First-principles data

When Hf2Te3 in C2/m is calculated with r²SCAN+rVV10, the mean ε2 over 800–2500 nm (interband only, no Drude term) is 22. We ran r2SCAN meta-GGA on Pd2Pt5Cu2 in C2/m and found that its mean ε2 over 800–2500 nm (interband only, no Drude term) is 75.